When Cs2KInBr3Cl (Pm) is calculated with PET-OMAD-S (machine-learned potential), the unit cell volume is 312.0 Å³, the number of atoms in the cell is 8 and the volume per atom is 39.01 Å³.

We ran MACE-MPA-0+D3(BJ) (machine-learned potential) on CsRbMnHgF6 (P4/nmm, tetragonal) (remark: doubtful: it relaxed to a cell whose proportions differ from the given one's by over 8%) and found that its unit cell volume (20 atoms) is 408.6 Å³.

When Rh3AgCu2Al2 (Pmmm, orthorhombic) is calculated with HSE06 hybrid DFT, the unit cell volume is 107.4 Å³ and the number of atoms in the cell is 8.

We ran r2SCAN+D3(BJ) on SnPtS3Te (Pm) and found that its unit cell volume is 139.1 Å³ and its number of atoms in the cell is 6.

When Na4AlGe (P4/nmm) is calculated with GGA-PBEsol, the unit cell volume is 345.4 Å³ and the number of formula units Z is 2.

We ran r2SCAN+rVV10 on MnIn23As8Se23Br (Cm, monoclinic) and found that its unit cell volume (112 atoms) is 3267 Å³ and its volume per atom is 29.17 Å³.

We ran SevenNet-l3i5 (machine-learned potential) on full-Heusler CrCo2In and found that its unit cell volume is 213.5 Å³ and its number of atoms in the cell is 16.

We ran r2SCAN meta-GGA on Sc3In3GaN7 (R3m) and found that its unit cell volume (hexagonal axes) is 488.3 Å³ and its number of atoms in the cell is 42.